Calculated properties

- NiRhZn2 [P4/mmm, #123]: r2SCAN Ni 3d projected DOS at the Fermi level (states/eV per Ni atom) 0.50, Rh 4d projected DOS at the Fermi level (states/eV per Rh atom) 0.37, Zn 3d projected DOS at the Fermi level (states/eV per Zn atom) 0.012
- V5GaB2 [I4/mcm]: r2SCAN V 3d projected DOS at the Fermi level (states/eV per V atom) 0.69, Ga 4s projected DOS at the Fermi level (states/eV per Ga atom) 0.008, Ga 4p projected DOS at the Fermi level (states/eV per Ga atom) 0.056, B 2p projected DOS at the Fermi level (states/eV per B atom) 0.056
- Sc5O5N [C2/m]: r2SCAN Sc 3d projected DOS at the Fermi level (states/eV per Sc atom) 0.51, O 2p projected DOS at the Fermi level (states/eV per O atom) 0.037, N 2p projected DOS at the Fermi level (states/eV per N atom) 0.042
- LaY3Ag4 [P4/mmm, #123]: r2SCAN La 5d projected DOS at the Fermi level (states/eV per La atom) 0.91, La 4f projected DOS at the Fermi level (states/eV per La atom) 0.13, Y 4d projected DOS at the Fermi level (states/eV per Y atom) 0.85, Ag 4d projected DOS at the Fermi level (states/eV per Ag atom) 0.058
- RbFeVSe3 [P2_1/m, #11]: r2SCAN Fe 3d projected DOS at the Fermi level (states/eV per Fe atom) 0.42, V 3d projected DOS at the Fermi level (states/eV per V atom) 0.47, Se 4p projected DOS at the Fermi level (states/eV per Se atom) 0.13
- La2Mg16Zn [R3m]: r2SCAN La 5d projected DOS at the Fermi level (states/eV per La atom) 1.18, La 4f projected DOS at the Fermi level (states/eV per La atom) 0.097, Zn 3d projected DOS at the Fermi level (states/eV per Zn atom) 0.003
- SrPtSn2Ge [I4mm, #107]: r2SCAN Sr 4d projected DOS at the Fermi level (states/eV per Sr atom) 0.16, Pt 5d projected DOS at the Fermi level (states/eV per Pt atom) 0.18, Sn 5s projected DOS at the Fermi level (states/eV per Sn atom) 0.046, Sn 5p projected DOS at the Fermi level (states/eV per Sn atom) 0.24, Ge 4s projected DOS at the Fermi level (states/eV per Ge atom) 0.014, Ge 4p projected DOS at the Fermi level (states/eV per Ge atom) 0.30
- La2Rh4InSn3 [P-4m2]: r2SCAN Sn 5p projected DOS at the Fermi level (states/eV per Sn atom) 0.48